First-principles data

- Y2As [P4/nmm]: rMS-RPBEl unit cell volume 150.8 Å³, number of atoms in the cell 6
- BaAgBi [P63/mmc]: r2SCAN+rVV10 unit cell volume 196.1 Å³, number of atoms in the cell 6
- Ti2PdAu3 [P4mm]: r2SCAN unit-cell volume 98.22 Å³, number of formula units Z 1
- InGaPAs [R3m]: PET-OMat-S (machine-learned potential) unit cell volume (hexagonal axes) 603.0 Å³, number of formula units Z 6
- GaS [P-6m2]: MACE-MPA-0+D3(BJ) (machine-learned potential) volume of the conventional unit cell 176.4 Å³, number of formula units Z 4
- CdHgSeTe [P3m1]: PBE unit cell volume 135.0 Å³, number of formula units Z 1
- NbAuLi [Cmme]: r2SCAN unit cell volume 203.2 Å³, number of atoms in the cell 12
- Cd4SeS3 [I-42m]: r2SCAN cell volume V 419.2 Å³, number of atoms in the cell 16
- Zn3Se2Te [P3m1]: HSE06 volume of the unit cell (Z = 2) 300.5 Å³, volume per atom 25.04 Å³
- Sr2MgP2 [Cmc21]: r2SCAN cell volume V (20 atoms) 539.0 Å³
- NiIrB [Fdd2]: r2SCAN unit-cell volume (Z = 16) 534.2 Å³, volume per atom 11.13 Å³
- ZrTa2N3 [C2/m]: PBE unit cell volume (24 atoms) 268.6 Å³
- RhVS4 [Pc]: r2SCAN+rVV10 cell volume (12 atoms) 217.2 Å³
- NaLi2P [Fm-3m]: r2SCAN volume of the unit cell (Z = 4) 241.0 Å³, volume per atom 15.06 Å³
- AuCr2SbO4 [C2/m]: r2SCAN+U+rVV10 unit cell volume 459.8 Å³, number of formula units Z 4
- BaCaAg2Te2F2 [P4mm]: PBEsol cell volume 176.1 Å³, number of formula units Z 1